Computed values

| Crystal | Space group | Method | Remark | Magnetic moment [μB/formula unit] |
|---|---|---|---|---|
| B5ThY | Pc | r²SCAN | - | 0.00 |
| Co4TiW | F-43m | r²SCAN | - | 6.70 |
| BiGdMn2O6 | Pmc21 | r²SCAN | the magnetic order is undecided | 1.0 |
| Bi2CoRh | Pmm2 | r2SCAN+rVV10 | - | 1.9 |
| LaNaOs4P4 | Cmmm | r2SCAN+rVV10 | - | 0.00 |
| FrMn2O4 | P-1 | r2SCAN+U | - | 0.00 |
| Cs2CuF6Tl | Fm-3m | r²SCAN | other calculations of this phase find no net moment | 2.00 |
| BaLa2Rh | R3m | r²SCAN | the magnetic order is undecided | 0.10 |
| La6RuTe5 | C2/m | r2SCAN+rVV10 | - | 0.00 |
| Mg4Nb2O9 | P21/c | HSE06 | - | 0.00 |
| rutile-type CrO2 | - | PBE | - | 2.00 |
| MgMo3N4 | P63mc | PBEsol | - | 0.00 |
| In15RhO24 | C2 | HSE06 | - | 0.00 |
| C6GeSn | P63mc | PBEsol | - | 0.00 |
| KFeO2 | Pbca | AM05 | in its own antiferromagnetic order | 0.00 |
| LiPt5Cu3 | P-3m1 | PBEsol | - | 0.00 |
| O7Ta2Zr | C2/c | r²SCAN | - | 0.00 |
| FeMn2Pd4Pt | Pmm2 | r²SCAN | not the ground state | 13.13 |
| orthorhombic CrO3Y | - | r2SCAN+U | - | 0.00 |
| BaF4Ni | Cmc21 | PBE | in its own antiferromagnetic order | 0.00 |
| Ni2O6WZn | R3 | r²SCAN | - | 0.00 |
| Be4C3W | P63/mmc | r2SCAN+rVV10 | - | 0.00 |
| B2Mn2Th | I4/mmm | r²SCAN | - | 3.86 |
| MgMnSi | P4/nmm | rSCAN | not the ground state | 2.37 |
| SrLaAsTe | P4/mmm | PBE | - | 0.00 |
| BCu2GaS4 | I-4 | r²SCAN | - | 0.00 |
| Hf4VS8Se2 | Cm | HSE06+D3(BJ) | another spin order may be lower | 1.00 |
| NbRuB | Pmma | r2SCAN+rVV10 | - | 0.00 |
| Zr8C5 | R-3m | r²SCAN | - | 0.00 |
| Pd13Se2 | P-1 | r²SCAN | - | 0.00 |
| CsSbTe4 | P-1 | r2SCAN+rVV10 | - | 0.00 |
| CrRh5 | Cmmm | r²SCAN | - | 0.8 |